Computed values

## La4S3SeTe3 in C2
r2SCAN results
volume of the conventional unit cell: 731.5 Å³
number of formula units Z: 2

## wurtzite GaAs in P63mc
PBEsol results
volume of the conventional unit cell (4 atoms): 92.06 Å³

## CoNbTe2 in P3m1
PET-OMat-S+D3(BJ) (machine-learned potential) results
volume of the conventional unit cell (Z = 1): 91.18 Å³

## Ti2NbAl5 in Pmm2
PBEsol results
volume of the conventional unit cell: 126.0 Å³
number of atoms in the cell: 8
volume per atom: 15.75 Å³

## AlMg3Sc4 in P4/mmm
PBEsol results
volume of the conventional unit cell: 172.5 Å³
number of atoms in the cell: 8
volume per atom: 21.57 Å³

## BeF7SiTl in P3m1
r²SCAN0 results
volume of the conventional unit cell (10 atoms): 147.8 Å³
volume per atom: 14.78 Å³

## MnNi2Rh5 in I4/mmm
PBEsol results
volume of the conventional unit cell: 202.7 Å³
number of atoms in the cell: 16
volume per atom: 12.67 Å³

## InMgRbTe2 in Cmme
vdW-DF3-opt2 results
volume of the conventional unit cell (20 atoms): 800.9 Å³
volume per atom: 40.04 Å³

## Ag3Cs6SbTa2Te12 in Fddd
r²SCANh results
volume of the conventional unit cell: 8175 Å³
number of atoms in the cell: 192

## CuGaMn2 in P4/mmm
TM results
volume of the conventional unit cell: 50.17 Å³
number of atoms in the cell: 4
volume per atom: 12.54 Å³

## Pt4S3Se3Te2 in Pm
PBE+D3(BJ) results
volume of the conventional unit cell: 247.0 Å³
number of formula units Z: 1

## GaInNNi6 in F-43m
PBEsol results
volume of the conventional unit cell: 402.6 Å³
number of atoms in the cell: 36

## LaAgSb2 in P4/nmm
r2SCAN results
volume of the conventional unit cell: 215.4 Å³
number of atoms in the cell: 8

## GaSeTeTl in Fmmm
MACE-MPA-0 (machine-learned potential) results
volume of the conventional unit cell: 982.5 Å³
number of formula units Z: 8

## B2Ir3Yb in P6/mmm
r2SCAN results
volume of the conventional unit cell: 79.38 Å³
number of atoms in the cell: 6

## CHfN3Ti3 in P4/mmm
SevenNet-l3i5 (machine-learned potential) results
volume of the conventional unit cell: 82.99 Å³
number of formula units Z: 1
volume per atom: 10.37 Å³

## Fe3NiPt2 in P4/mmm
PBEsol results
remark: not the ground state
volume of the conventional unit cell: 76.78 Å³
number of formula units Z: 1
volume per atom: 12.80 Å³

## BGa4P5 in R3m
GFN1-xTB (tight binding) results
volume of the conventional unit cell (hexagonal axes): 614.2 Å³
number of formula units Z: 3

## AlB2-type titanium diboride in P6/mmm
r2SCAN results
volume of the conventional unit cell: 25.54 Å³
number of formula units Z: 1

## B7Mn2V5 in Cmmm
PBE results
volume of the conventional unit cell (Z = 2): 278.3 Å³
volume per atom: 9.940 Å³

## zirconium diselenide in C2/m
r2SCAN results
volume of the conventional unit cell (18 atoms): 471.5 Å³

## half-Heusler NbRuSb in F-43m
PBE results
volume of the conventional unit cell: 237.1 Å³
number of formula units Z: 4
volume per atom: 19.76 Å³

## Sn2Zr in Fddd
MACE-MPA-0 (machine-learned potential) results
volume of the conventional unit cell: 555.1 Å³
number of formula units Z: 8

## Cd3SnTe4 in I-42m
B1WC results
volume of the conventional unit cell: 584.6 Å³
number of formula units Z: 2
volume per atom: 36.54 Å³

## CN2NbZr2 in I4mm
PBEsol results
volume of the conventional unit cell: 139.7 Å³
number of atoms in the cell: 12
volume per atom: 11.64 Å³

## Br2I2Nb in Cm
r²SCAN+rVV10 results
volume of the conventional unit cell: 655.0 Å³
number of atoms in the cell: 20

## Ag5S4Sb in Cmc21
r²SCAN+rVV10 results
volume of the conventional unit cell (40 atoms): 822.4 Å³

## L12 yttrium trialuminide
PET-MAD-S 1.6 (machine-learned potential) results
volume of the conventional unit cell (4 atoms): 76.78 Å³

## Cs5F2H3 in C2/m
PBEsol results
volume of the conventional unit cell (Z = 2): 570.7 Å³
volume per atom: 28.54 Å³

## AgAl2Co2 in Cm
PET-OMat-S (machine-learned potential) results
volume of the conventional unit cell: 136.4 Å³
number of formula units Z: 2
volume per atom: 13.64 Å³

## Cu4O3 in I41/amd
r²SCAN+rVV10 results
volume of the conventional unit cell (Z = 4): 327.3 Å³

## CaCd2S3 in Cmmm
SevenNet-l3i5 (machine-learned potential) results
volume of the conventional unit cell (12 atoms): 295.9 Å³